DFT results

Task: estimate the r2SCAN result for Sc4AsP2S (Cmmm).
Answer: cell volume (16 atoms) 302.9 Å³

Q: What does rVV10 give for In<sub>2</sub>Sb<sub>2</sub>S<sub>3</sub>Se<sub>3</sub> (No. 160)?
A: The unit cell volume (hexagonal axes, 30 atoms) is 773.9 Å³.

Task: estimate the PBEsol result for AlGaNP (No. 1).
Answer: cell volume V (12 atoms) 182.4 Å³

Task: estimate the PBEsol result for Ni<sub>2</sub>CuIn<sub>4</sub> (No. 139).
Answer: unit cell volume 240.1 Å³ and number of atoms in the cell 14

Task: estimate the SevenNet-l3i5 (machine-learned potential) result for Sr3Nb2ZrO9 (P-3m1).
Answer: unit-cell volume (Z = 1) 210.4 Å³ and volume per atom 14.03 Å³

Task: estimate the r2SCAN result for SrBi<sub>2</sub>PtO<sub>6</sub> (No. 146).
Answer: cell volume V (hexagonal axes) 453.0 Å³ and number of atoms in the cell 30

Task: estimate the r2SCAN+rVV10 result for Ba<sub>2</sub>ZnCl<sub>6</sub> (No. 225).
Answer: unit cell volume (Z = 4) 886.3 Å³ and volume per atom 24.62 Å³

Task: estimate the PET-OMat-S (machine-learned potential) result for NiCu5 (P-3m1).
Answer: unit-cell volume 69.41 Å³ and number of atoms in the cell 6

Task: estimate the r2SCAN result for Rb<sub>4</sub>CdF<sub>6</sub> (No. 167).
Answer: unit cell volume (hexagonal axes, 66 atoms) 1319 Å³ and volume per atom 19.98 Å³

Task: estimate the N12 result for Co<sub>2</sub>RhAl<sub>4</sub> (No. 166).
Answer: cell volume (hexagonal axes) 274.3 Å³ and number of formula units Z 3

Q: What does SevenNet-l3i5 (machine-learned potential) give for GdFe<sub>2</sub>Si<sub>2</sub> (No. 139)?
A: The volume of the unit cell is 151.6 Å³ and the number of formula units Z is 2.

Q: What does SevenNet-0 (machine-learned potential) give for Ag3AuCu2Sn2 (Amm2)?
A: The volume of the conventional unit cell (16 atoms) is 286.5 Å³.

Task: estimate the r2SCAN result for SrMgAg5 (I-4m2).
Answer: unit-cell volume (Z = 2) 289.5 Å³

Task: estimate the rigid-ion Morse (force field) result for BaMgO<sub>2</sub> (No. 123).
Answer: cell volume (4 atoms) 65.82 Å³

Q: What does SevenNet-0 (machine-learned potential) give for Pb<sub>2</sub>TiBiO<sub>6</sub> (No. 225)?
A: The cell volume V (Z = 4) is 580.4 Å³.

Task: estimate the PBEsol result for FePtNi (C2).
Answer: unit-cell volume (Z = 4) 149.4 Å³

Q: What does r2SCAN give for Lu<sub>2</sub>In<sub>4</sub>O<sub>9</sub> (No. 165)?
A: The cell volume (30 atoms) is 391.2 Å³ and the volume per atom is 13.04 Å³.

Q: What does r2SCAN give for MgGe (P4/mmm)?
A: The unit cell volume is 37.50 Å³, the number of atoms in the cell is 2 and the volume per atom is 18.75 Å³.

Q: What does PBEsol give for Pt6AlGa (I-42m)?
A: The volume of the unit cell is 234.3 Å³, the number of atoms in the cell is 16 and the volume per atom is 14.65 Å³.

Task: estimate the AM05 result for NaCdP (No. 216).
Answer: cell volume 257.7 Å³ and number of formula units Z 4

Q: What does r2SCAN give for Mg2TcO4 (Imma)?
A: The unit-cell volume (Z = 4) is 311.4 Å³.

Q: What does vdW-DF-cx give for CuAlP<sub>2</sub>Se<sub>6</sub> (No. 146)?
A: The conventional cell volume (hexagonal axes, Z = 3) is 654.3 Å³ and the volume per atom is 21.81 Å³.

Q: What does PBEsol give for YSiNO<sub>2</sub> (No. 74)?
A: The cell volume V is 190.0 Å³ and the number of formula units Z is 4.

Q: What does r2SCAN give for Hg<sub>2</sub>ZnSe<sub>3</sub> (No. 8)?
A: The unit cell volume (12 atoms) is 326.0 Å³.